Simulation summary

Calculations on TbInO3 in P63cm (on the r2SCAN structure) with CAM-B3LYP (remark: 4f levels left out) yield a calculated least direct gap of 6.83 eV.
With PBEsol+D3(BJ), we obtain for Cu3In2Bi in Amm2, orthorhombic (at 10 GPa) a calculated band gap of 0.00 eV.
With r²SCAN with HSE06 band edges, we obtain for MoSi2 on Ga2AsSb (110) (remark: this method failed a lab check: a barrier's change between two contacts on one III–V crystal; this method failed a lab check: a barrier's change between two nitrides or other such compounds on Si or Ge) an electron barrier of 0.09 eV and a hole barrier of 0.33 eV.
With r2SCAN, we obtain for a CuInSeS(110) slab in Cc, monoclinic (S-terminated, with In beneath and, on the other side, Cu-terminated, with S beneath) a mean surface energy of 0.50 J/m² and a mean tensile surface stress averaged over directions of -0.2 N/m.
With r2SCAN, we obtain for Sr3OsO7 in P4/mbm a density of 6.12 g/cm³, an energy above competing phases of 71 meV/atom and a cohesive energy of 5.24 eV/atom.
With r2SCAN, we obtain for LiPbRhF6 in P-31c, trigonal an energy above hull of 9 meV/atom, a cohesive energy of 4.06 eV/atom, a density of 5.64 g/cm³ and a formation energy with spin-orbit coupling of -2.343 eV/atom.
Calculations on La2IrTe in R3m, rhombohedral with r²SCAN+rVV10 yield a field gradient Vzz (Te) of 9.55 ×10²¹ V/m² and a field gradient's asymmetry (Te) of 0.00.
With HSE06, we obtain for a Pd3P2S8(0001) slab in P-3m1, trigonal (S-terminated, with P beneath, from the bulk band edges) a surface electron affinity of 4.57 eV.
Calculations on Hf2Nb2C3 in C2/m with r2SCAN yield a mean distance from the Hf site to its 5 nearest neighbours of 2.299 Å.
With HSE06 with spin–orbit coupling, we obtain for p-type carriers in ordered AgGaSe1.5S0.5 in C2, monoclinic a Seebeck coefficient at 600 K (doping 1e+18 per cm³) of 608 μV/K, a Seebeck coefficient at 600 K (doping 1e+19 per cm³) of 413 μV/K, a Seebeck coefficient at 600 K (doping 1e+20 per cm³) of 238 μV/K and a Seebeck coefficient at 600 K (doping 1e+21 per cm³) of 116 μV/K.
Calculations on the complex formed by a B-for-Si substitution and a P-for-Si substitution in hafnon (HfSiO4) with PBE0 yield a binding energy (positive if they attract) (B_Si(+1) + P_Si(+1) → B_Si–P_Si(+2)) of -0.23 eV, a binding energy (positive if they attract) (B_Si(0) + P_Si(+1) → B_Si–P_Si(+1)) of 0.05 eV, a binding energy (positive if they attract) (B_Si(-1) + P_Si(+1) → B_Si–P_Si(0)) of 0.27 eV and a binding energy (positive if they attract) (B_Si(-1) + P_Si(-1) → B_Si–P_Si(-2)) of -0.22 eV.
With r2SCAN, we obtain for Pt2AuZn5 in I4/mmm, tetragonal a mean Bader charge (Pt) of -0.84 e, a mean Bader charge (Au) of -0.77 e and a mean Bader charge (Zn) of 0.49 e.